Computed values

crystal  symmetry  functional  result
orthorhombic K2SrIn7  Cmcm  r2SCAN meta-GGA  abs(CQ) for Sr 10.5 MHz; highest-frequency Sr NQR line 1.74 MHz
orthorhombic La2ScHfPt2  Ibam  r2SCAN meta-GGA  abs(CQ) for Sc 12.1 MHz; highest-frequency Sc NQR line 2.56 MHz
Ba2Sr5Ca  Pbam  r2SCAN meta-GGA  abs(CQ) for Ca 0.635 MHz; highest-frequency Ca NQR line 0.132 MHz
triclinic C12H32Br2CoO10  P-1  r2SCAN+rVV10  abs(CQ) for Br 83.4 MHz; highest-frequency Br NQR line 42.5 MHz
tetragonal LaCrRuP2  I-4m2  r2SCAN meta-GGA  abs(CQ) for Cr 8.56 MHz; highest-frequency Cr NQR line 4.28 MHz; principal EFG component Vzz at the Ru site 3.94 ×10²¹ V/m²; quadrupole asymmetry parameter for ruthenium 0.00; abs(CQ) for Ru 43.8 MHz; highest-frequency Ru NQR line 13.2 MHz
NiSbBO5  C2/c  r2SCAN+U  abs(CQ) for Sb 72.4 MHz; highest-frequency Sb NQR line 19.2 MHz; principal EFG component Vzz at the B site 0.21 ×10²¹ V/m²; quadrupole asymmetry parameter for boron 0.34; abs(CQ) for B 0.206 MHz; highest-frequency B NQR line 0.105 MHz
rhombohedral ordered RbI0.5Br0.375Cl0.125  R-3m  r2SCAN+rVV10  abs(CQ) for Cl 1.13 MHz; highest-frequency Cl NQR line 0.563 MHz
tetragonal TiPdAg  P4/nmm  r2SCAN meta-GGA  abs(CQ) for Pd 150 MHz; highest-frequency Pd NQR line 45.1 MHz; principal EFG component Vzz at the Ag site 0.37 ×10²¹ V/m²; quadrupole asymmetry parameter for silver 0.00
K2NaAlBi2  Ibam  r2SCAN+rVV10  abs(CQ) for Na 1.64 MHz; highest-frequency Na NQR line 0.825 MHz; principal EFG component Vzz at the Al site 0.45 ×10²¹ V/m²; quadrupole asymmetry parameter for aluminum 0.58; abs(CQ) for Al 1.60 MHz; highest-frequency Al NQR line 0.454 MHz
orthorhombic SrLaO2I  Cmcm  r2SCAN+rVV10  abs(CQ) for La 88.1 MHz; highest-frequency La NQR line 18.8 MHz; principal EFG component Vzz at the O site 1.03 ×10²¹ V/m²; quadrupole asymmetry parameter for oxygen 0.20; abs(CQ) for O 0.638 MHz; highest-frequency O NQR line 0.190 MHz
monoclinic CsSrZnCl5  C2/c  r2SCAN+rVV10  abs(CQ) for Sr 56.2 MHz; highest-frequency Sr NQR line 9.22 MHz; principal EFG component Vzz at the Zn site -1.15 ×10²¹ V/m²; quadrupole asymmetry parameter for zinc 0.70; abs(CQ) for Zn 3.39 MHz; highest-frequency Zn NQR line 0.942 MHz
Sc2MoB6  P6/mmm  r2SCAN meta-GGA  abs(CQ) for Mo 4.73 MHz; highest-frequency Mo NQR line 1.42 MHz; principal EFG component Vzz at the B site -0.55 ×10²¹ V/m²; quadrupole asymmetry parameter for boron 0.74; abs(CQ) for B 0.536 MHz; highest-frequency B NQR line 0.291 MHz